[r2SCAN meta-GGA] MoCu (P4/mmm): volume of the unit cell = 27.13 Å³, number of atoms in the cell = 2, volume per atom = 13.57 Å³
[HSE06 hybrid DFT] N3 P1 Sr2 (Cm, monoclinic): volume of the unit cell = 1053 Å³, number of atoms in the cell = 72
[MACE-MPA-0 (machine-learned potential)] VPd3 (P63/mmc): volume of the unit cell (8 atoms) = 118.8 Å³
[r2SCAN meta-GGA] Cu3 Si1 (Fm-3m, cubic): volume of the unit cell = 187.0 Å³, number of atoms in the cell = 16, volume per atom = 11.69 Å³
[r2SCAN meta-GGA] HfP2O7 (P21): volume of the unit cell (Z = 2) = 293.0 Å³, volume per atom = 14.65 Å³
[r2SCAN meta-GGA] Co1 Ir2 Ru1 (P4/mmm, tetragonal): volume of the unit cell = 53.08 Å³, number of formula units Z = 1
[r²SCAN+rVV10] Co2 Fe13 Ir1 (P4/mmm, tetragonal): volume of the unit cell = 187.3 Å³, number of atoms in the cell = 16, volume per atom = 11.71 Å³
[RPBE] Ca1 O5 Te2 (P2_1/c, monoclinic): volume of the unit cell = 643.2 Å³, number of formula units Z = 4, volume per atom = 20.10 Å³
[DFT (PBEsol)] BaMoRuAs2 (I-4m2): volume of the unit cell = 212.6 Å³, number of formula units Z = 2, volume per atom = 21.26 Å³
[r2SCAN meta-GGA] C2 Nb2 Zr1 (C2/m, monoclinic): volume of the unit cell = 278.8 Å³, number of formula units Z = 4
[r2SCAN meta-GGA] Sr5CdSn3 (P63/mcm): volume of the unit cell = 630.7 Å³, number of atoms in the cell = 18
[DFT (PBEsol)] Au2 Ga2 La1 Sr1 (P-3m1, trigonal): volume of the unit cell (Z = 1) = 142.4 Å³
[DFT (PBEsol)] wurtzite-derived β-CuGaO2: volume of the unit cell = 186.6 Å³, number of atoms in the cell = 16
[SevenNet-0 (machine-learned potential)] MgSc2SiS6 (R-3): volume of the unit cell (hexagonal axes, 30 atoms) = 595.6 Å³, volume per atom = 19.85 Å³
[r²SCAN+rVV10] β-NaFeO2-type LiInSe2: volume of the unit cell = 414.8 Å³, number of atoms in the cell = 16
[BEEF-vdW] Ca1 H2 N4 Sr3 (P1, triclinic): volume of the unit cell (10 atoms) = 177.9 Å³